## orthorhombic PtTaS5 (No. 63)
r²SCAN+rVV10 results
lattice strain on going from bulk to free-standing monolayer: 0.0 %
interlayer d-spacing of the bulk: 6.03 Å
nearest atom-pair distance across the interlayer gap: 3.64 Å

## rhombohedral GaGeS (No. 166)
r²SCAN+rVV10 results
lattice strain on going from bulk to free-standing monolayer: 0.0 %
interlayer d-spacing of the bulk: 10.82 Å
nearest atom-pair distance across the interlayer gap: 3.81 Å

## rhombohedral GeSbTe3 (No. 160)
r²SCAN+rVV10 results
lattice strain on going from bulk to free-standing monolayer: -0.3 %
interlayer d-spacing of the bulk: 10.30 Å
nearest atom-pair distance across the interlayer gap: 3.84 Å

## trigonal Nb2CS2 (No. 164)
r²SCAN+rVV10 results
lattice strain on going from bulk to free-standing monolayer: 0.0 %
interlayer d-spacing of the bulk: 8.64 Å
nearest atom-pair distance across the interlayer gap: 3.56 Å